Calculated properties

Within constrained RPA (on r²SCAN's bands without spin), potassium niobium selenide (K7Nb4Se12) in P-62m is found to have a Hund's exchange J_H of the frontier d bands from constrained RPA of 0.21 eV, a U/W for the frontier d manifold in the constrained random-phase approximation of 1.23 and a Hubbard parameter U of the frontier d bands in the constrained random-phase approximation of 1.8 eV.